Calculated properties

## tetragonal Cs3PoF8 [I-42m]
r2SCAN meta-GGA results
Curie–Weiss temperature: 267 K

## V2NiGe [P4/mmm]
r2SCAN meta-GGA results
remark: The state that began with all its spins parallel has lost its moments, and lies 58 meV per spin above this order in r2SCAN, which is far less than parallel spins do in the model. So its spins don't follow the model, and none of these values can be relied on
Curie–Weiss temperature: -916 K

## CsIn2CrF6 [Pnnm]
r2SCAN+U results
Curie–Weiss temperature: -0.057 K

## monoclinic Na4AgTeO6 [C2/c]
r2SCAN meta-GGA results
Curie–Weiss temperature: 2.1 K

## monoclinic Ga2V2O7 [C2/c]
r2SCAN+U results
Curie–Weiss temperature: 298 K

## monoclinic LiTl2VCl6 [C2/m]
r2SCAN+U+rVV10 results
Curie–Weiss temperature: -8.1 K

## tetragonal FeTiNbO6 [P42nm]
r2SCAN+U results
Curie–Weiss temperature: -24 K

## monoclinic YCoZn [C2/m]
r2SCAN meta-GGA results
Curie–Weiss temperature: 796 K

## MgCoGe [P4/nmm]
r2SCAN meta-GGA results
remark: With all its spins parallel, the crystal lies 0.62 meV per spin above this order in r2SCAN, which is far less than in the model. So its spins don't follow the model, and none of these values can be relied on
Curie–Weiss temperature: -161 K

## triclinic RaCr2(P2O7)2 [P-1]
r2SCAN+U results
Curie–Weiss temperature: 2.0 K

## monoclinic RbMnPdCl6 [Cm]
r2SCAN+U+rVV10 results
Curie–Weiss temperature: -62 K

## orthorhombic Y2CoRhAl [Imm2]
r2SCAN meta-GGA results
remark: The state that began with all its spins parallel has lost its moments, and lies 25 meV per spin above this order in r2SCAN, which is far less than parallel spins do in the model. So its spins don't follow the model, and none of these values can be relied on
Curie–Weiss temperature: -259 K